Simulation summary

Sn₂Zr₃N₂ (No. 166), (0001)-oriented surface
functional: learned potential, on a structure that it relaxed and DFT didn't
adsorption energy of H by a learned potential, on a structure that it relaxed and DFT didn't: 0.08 eV
adsorption energy of OH by a learned potential, on a structure that it relaxed and DFT didn't: 0.17 eV
adsorption energy of H less that of OH by a learned potential, on a structure that it relaxed and DFT didn't: -0.08 eV